formula; space group; case; method; result
Nb3Mo2Fe; Cmmm; -; DFT (r2SCAN); "d ln μ/d ln V of the magnetic moment μ 2.58; bulk modulus of elasticity 199 GPa"
Hf2Ge; I4/mcm; Al substituting for Ge, 1 in 8; DFT-PBEsol; substitutional energy 1.18 eV
Rb2CoPu3O12; P-1; -; r2SCAN+U; enthalpy of formation -2.27 eV per atom
monoclinic Li₃YSc₂Se₆; C2/m; -; hybrid DFT (HSE06); calculated E_gap 2.18 eV
orthorhombic TmPtGe; Pnma; -; DFT (r2SCAN); "elastic tensor component C44 75.2 GPa; elastic tensor component C55 63.6 GPa; elastic tensor component C66 45.6 GPa"
TlAgMnBr6; P312; -; r2SCAN+U+rVV10; total DOS at the Fermi energy calculated with SOC 0.09 per eV per atom
δ-GaSe; -; point defect S_Se, Wyckoff position 2a at (0, 0, 0.21), chemical potentials most favourable to the defect; r2SCAN+rVV10 with HSE06 band edges; ΔHf (EF = E_VBM + Eg/2) 0.07 eV
orthorhombic Ag₅AuSn₂; Pbam; -; DFT (r2SCAN); "ε1 at 633 nm -14; absorptive part ε2 of the complex permittivity for 633 nm light 11"